ZnPo (space group F-43m) was studied in HSE06+D3, where its E$_{f}$ equals -0.27 eV/atom.

CoPt$_{2}$Fe$_{2}$Mn (space group P4/mmm, No. 123) was studied in AM05, where its E$_{f}$ equals -0.13 eV/atom.

Within r2SCAN, corrected for spin-orbit coupling, ZrIrSn (space group P-62c) is found to have an E$_{f}$ of -0.83 eV/atom.

When RuSi (phase not stated) is measured, the formation enthalpy is -67 kJ/mol, or -0.347 eV/atom (298 K). FeSi-type ruthenium monosilicide was studied in r2SCAN, where its E$_{f}$ equals -0.66 eV/atom.

Within r2SCAN+U+rVV10, Mn$_{2}$CaRbI$_{8}$ (space group P-3, No. 147) is found to have an E$_{f}$ of -1.07 eV/atom.

C$_{15}$H$_{16}$N$_{2}$ (space group P-1, No. 2) was studied in r2SCAN+rVV10, where its E$_{f}$ equals -0.05 eV/atom.

Within r2SCAN, AlCoMn (space group P4$_{2}$/mnm, No. 136) is found to have an E$_{f}$ of -0.35 eV/atom.

Within PET-MAD-S 1.6 (machine-learned potential), Zn$_{5}$NbZr$_{4}$ (space group P4/mmm, No. 123) is found to have an E$_{f}$ of -0.27 eV/atom.

Ge2SiP3 (space group C2/m) was studied in r2SCAN+D4, where its E$_{f}$ equals -0.07 eV/atom.

Within r2SCAN+rVV10, HfSSe (space group P2$_{1}$/m, No. 11) is found to have an E$_{f}$ of -1.71 eV/atom.

Within MS-B86bl, Ni$_{3}$Cu$_{3}$Mo$_{2}$ (space group P-6m2, No. 187) (remark: doubtful: it includes the strain energy of another functional's geometry) is found to have an E$_{f}$ of 0.21 eV/atom.

Zn$_{3}$Cu$_{9}$La (space group C2/m, No. 12) was studied in r2SCAN, where its E$_{f}$ equals -0.10 eV/atom.

Within r2SCAN, Al$_{3}$V$_{2}$Ti (space group Cmmm, No. 65) is found to have an E$_{f}$ of -0.37 eV/atom.

Within r2SCAN+rVV10, PtSn$_{2}$TaSe$_{8}$ (space group Pm, No. 6) (remark: doubtful: it includes the strain energy of another functional's geometry) is found to have an E$_{f}$ of -0.53 eV/atom.

Within r2SCAN+U, SrCu(TeO3)2 (space group C2/c) is found to have an E$_{f}$ of -1.60 eV/atom.

Within PET-MAD-S 1.6 (machine-learned potential), ordered GaAs$_{0.75}$Sb$_{0.25}$ (space group Amm2, No. 38) is found to have an E$_{f}$ of -0.37 eV/atom.

La$_{3}$GeTe$_{2}$ (space group C2/c, No. 15) was studied in r2SCAN+rVV10, where its E$_{f}$ equals -1.65 eV/atom.

NaBa2PuO6 (space group Fm-3m) was studied in r2SCAN, where its E$_{f}$ equals -2.79 eV/atom.

Within r2SCAN+rVV10, In$_{2}$Cu$_{2}$SiS$_{6}$ (space group Cc, No. 9) is found to have an E$_{f}$ of -0.63 eV/atom.

Within PBEsol, CoZn$_{23}$Cd$_{8}$Te$_{32}$ (space group P-42m, No. 111) is found to have an E$_{f}$ of -0.36 eV/atom.

Lu$_{3}$YSi$_{4}$ (space group Cm, No. 8) was studied in r2SCAN, where its E$_{f}$ equals -0.87 eV/atom.

MnTi3V2(PO4)6 (space group R3) was studied in r2SCAN+U, where its E$_{f}$ equals -2.69 eV/atom.

Pd$_{6}$HfSc$_{5}$ (space group Immm, No. 71) was studied in r2SCAN, where its E$_{f}$ equals -0.86 eV/atom.

Within PET-MAD-S 1.6 (machine-learned potential), CsMg2Pb2As3 (space group Pmmm) is found to have an E$_{f}$ of -0.36 eV/atom.

Experiment gives ZnSiO3 (phase not stated) a formation enthalpy of -294.6 kcal/mol (298 K). Within r2SCAN, zinc metasilicate (ZnSiO$_{3}$) (space group Pnma, No. 62) is found to have an E$_{f}$ of -2.26 eV/atom.

Within r2SCAN+SOC, In2GaAlAs4 (space group R3m) is found to have an E$_{f}$ of -0.44 eV/atom.

In the lab, CuF2 (P21/c) shows a formation enthalpy of -542.7 kJ/mol, or -1.875 eV/atom (298 K). copper(II) fluoride (CuF$_{2}$) (space group Cmmm, No. 65) was studied in r2SCAN+U, where its E$_{f}$ equals -1.77 eV/atom.

FeHCl$_{4}$ (space group P2$_{1}$/m, No. 11) was studied in r2SCAN+U+rVV10, where its E$_{f}$ equals -0.81 eV/atom.

MoCuF$_{6}$ (space group I4/mmm, No. 139) was studied in r2SCAN+U, where its E$_{f}$ equals -2.36 eV/atom.

Within r2SCAN, ZnIrRh$_{2}$ (space group Cm, No. 8) is found to have an E$_{f}$ of -0.17 eV/atom.

Within r2SCAN, RhFe$_{15}$ (space group Pm-3m, No. 221) is found to have an E$_{f}$ of -0.04 eV/atom.

NbLi$_{5}$O$_{5}$ (space group C2/m, No. 12) was studied in rev-vdW-DF2 (remark: doubtful: it includes the strain energy of another functional's geometry), where its E$_{f}$ equals -2.46 eV/atom.